Simulation summary

| compound | space group | system | method | remark | result | experimental value |
|---|---|---|---|---|---|---|
| hexagonal Al<sub>2</sub>AuLa<sub>6</sub> | P-62m | - | r2SCAN | - | plasma frequency 2.34 eV; rms Fermi velocity 2.29 ×10⁵ m/s; resistivity times mean free path 23.9 ×10⁻¹⁶ Ω m²; lowest plasma frequency 1.90 eV; highest plasma frequency 3.03 eV; resistivity times mean free path along best axis 16.2 ×10⁻¹⁶ Ω m² | - |
| KBiF4 | Pnma | - | r2SCAN | - | volume 15.0 Å³/atom | - |
| hexagonal Ga<sub>3</sub>In | P6<sub>3</sub>/mmc | - | r2SCAN | - | states at the Fermi level 0.42 per eV per atom | - |
| monoclinic K<sub>2</sub>O<sub>6</sub>PuRb<sub>2</sub> | C2/m | - | r2SCAN | - | formation energy -1.98 eV/atom | - |
| bcc Cr(100)/tetragonal Cu<sub>2</sub>HgSiTe<sub>4</sub>(001) stack | - | - | r2SCAN+rVV10 with HSE06 band edges | this method failed a lab check: a barrier's change between two metals on one substrate | electron barrier 0.60 eV; hole barrier 0.09 eV | - |
| NaLiPbSe2 | C2/m | - | r2SCAN+rVV10 | - | energy above hull 74 meV/atom; cohesive energy 3.26 eV/atom; density 5.21 g/cm³; formation energy with spin-orbit coupling -0.970 eV/atom | - |
| hexagonal AgPSr | P6<sub>3</sub>/mmc | - | r2SCAN | - | highest phonon frequency 308 cm-1; highest longitudinal phonon frequency at gamma 275 cm-1; mean phonon frequency 143 cm-1; Debye temperature of the mean phonon frequency 274 K; widest phonon gap 14 cm-1; zero point energy 26.5 meV/atom | - |
| hexagonal Bi<sub>2</sub>O<sub>3</sub> (bismuth oxide) | P6<sub>4</sub> | - | r2SCAN | - | density 5.49 g/cm³; energy above competing phases 248 meV/atom; cohesive energy 3.65 eV/atom | Bi2O3 (P21/c): cohesive energy 1735.6 kJ/mol (298 K, enthalpy of atomisation at 298.15 K); Bi2O3 (phase not stated): density 9.044 g/cm³ (from fused basic nitrate) |
| monoclinic CaGeHNaO<sub>4</sub> | P2<sub>1</sub> | - | r2SCAN | - | elastic constant (C44) 41.0 GPa; elastic constant (C55) 49.4 GPa; elastic constant (C66) 45.2 GPa; elastic constant (C15) 3.6 GPa; elastic constant (C25) 6.4 GPa; elastic constant (C35) 12.4 GPa | - |
| triclinic Co<sub>2</sub>Sn<sub>13</sub> | P-1 | - | r2SCAN | - | shear modulus 23.5 GPa; Young's modulus 61.7 GPa; Poisson ratio 0.31; density 7.11 g/cm³; hydrostatic bulk modulus 53.0 GPa; universal anisotropy index 0.95 | - |
| cubic In<sub>2</sub>OSr<sub>6</sub> | Fm-3m | - | r2SCAN | - | mean Bader charge (Sr) 1.19 e; mean Bader charge (In) -2.53 e; mean Bader charge (O) -1.56 e | - |
| monoclinic AgO<sub>8</sub>ScSe<sub>2</sub> | C2/m | electron transport | r2SCAN+SOC | - | highest power factor over relaxation time (with a coefficient of at least 100 microvolt per K, 300 K) 6.8 ×10¹⁰ W/(m K² s) | - |